formula  space group  method  remark  net moment [μB/formula unit]
CoLa2O12Sr2Te2  R-3  PBEsol+SOC  another spin order may be lower  2.99
CdGd3O  R-3m  SCAN+rVV10  -  0.00
PdRh3Mo2O12  Cmm2  r²SCAN+U  -  1.00
CoOSSr  Cmcm  DFT (PBE)  not the ground state  2.92
YNi2B2C  I4/mmm  rev-vdW-DF2  -  0.00
GaLiO3Sr  Cc  DFT (r2SCAN)  -  0.00
As4Ga5P  P21  r²SCAN+rVV10  -  0.00
Hf2Ni2Sn  P42/mnm  DFT (r2SCAN)  -  0.00
AlBe4C3  R-3m  DFT (r2SCAN)  -  0.00
V2Zn3  P-1  DFT (PBEsol)  -  0.48
zincblende GaN  F-43m  r²SCANh  -  0.00
Cl6CsPbPd  C2  r²SCAN+rVV10  -  1.00